{"compound": "Sr2Cu2SbP", "space_group": "P-6m2", "method": "r2SCAN meta-GGA", "orbital-resolved DOS at E_F for Sr 4d (eV⁻¹ per Sr atom)": 0.19, "orbital-resolved DOS at E_F for Cu 3d (eV⁻¹ per Cu atom)": 0.014, "orbital-resolved DOS at E_F for Sb 5s (eV⁻¹ per Sb atom)": 0.00, "orbital-resolved DOS at E_F for Sb 5p (eV⁻¹ per Sb atom)": 0.081, "orbital-resolved DOS at E_F for P 3p (eV⁻¹ per P atom)": 0.023}
{"compound": "V6W5Mo", "space_group": "#71", "method": "r2SCAN meta-GGA", "orbital-resolved DOS at E_F for V 3d (eV⁻¹ per V atom)": 0.77, "orbital-resolved DOS at E_F for W 5d (eV⁻¹ per W atom)": 0.59, "orbital-resolved DOS at E_F for Mo 4d (eV⁻¹ per Mo atom)": 0.54}